sinoite (Si2N2O)
functional: B3LYP
theoretical minimum direct band gap: 6.799 eV

PtSe2, two-dimensional crystal, +2.4% equibiaxial in-plane strain
functional: r2SCAN meta-GGA
CBM depth below vacuum: 4.52 eV